Ge2P2Se6(10-1) slab (space group P2_1/c) by r2SCAN+D4 -> E_surf 0.2 J/m^2
MnNb8Mo3O32 (space group P1) by DFT (r2SCAN) -> shear elastic modulus 52 GPa, elastic modulus (E) 137 GPa
MgHg2Zn3Te6 (space group P3m1) by hybrid DFT (HSE06) -> calculated minimum direct energy gap 1.134 eV, directionally averaged hole effective mass (harmonic mean) 0.243 m₀
SmPdTl (space group P-62m) by DFT (r2SCAN) -> DOS at E_F with SOC 0.70 per eV per atom
Sr4SnO6(10-11) slab (space group R-3c), terminated by O over 2 Sr, from the bulk band edges by hybrid DFT (HSE06) -> surface electron affinity 0.0 eV
Rb2PoBr2Cl4 (space group I4/m) by r2SCAN shifted to the HSE06 gap + SOC -> E_onset (direct absorption, α = 1/μm) 3.03 eV, calculated absorption onset energy minus bandgap 0.37 eV, E_onset (direct absorption, α = 10/μm) 3.03 eV, coefficient of direct absorption for 589 nm light 0.00 per μm, ideal solar cell efficiency η (thickness L = 0.5 μm, direct absorption) 3.6 %
V5ZnAl4 (space group P4/mmm) by DFT (r2SCAN) -> total magnetic moment per atom 0.0 Bohr magnetons per atom
KYC8O8 (space group P4/mcc) by DFT (r2SCAN) -> shear elastic modulus 32.6 GPa, elastic modulus (E) 80.2 GPa, ν 0.23, mass density 2.63 g/cm³, modulus of hydrostatic compression 43.9 GPa, Ranganathan–Ostoja-Starzewski anisotropy index 0.81
BeCdGe2As4 (space group I-4) by DFT (r2SCAN) -> shear elastic modulus 42 GPa, elastic modulus (E) 104 GPa
Li5Fe5Si7O24 (space group P1) by r2SCAN+U -> total magnetic moment per atom 0.1 Bohr magnetons per atom
RaLa3Ni2O8 (space group Amm2) by r2SCAN+U -> density-of-states mass of conduction electrons 1.2 m₀, effective density of states in the conduction band at 300 K 3.1e+19 cm^-3, energy offset of the next same-spin conduction band 3.15 eV, energy separation to the opposite-spin conduction band minimum 1.67 eV, hole eff. mass 1.4 m₀, m*_DOS,h 2.5 m₀
B-type Sc2O3, V(Sc), 4i site at (0.19, 0, 0.14) by r2SCAN with HSE06 band edges (remark: further charges may be stable) -> unpaired electron count at charge +3 0.00, unpaired electron count at charge +1 0.00, unpaired electron count at charge -2 1, unpaired electron count at charge -3 0.00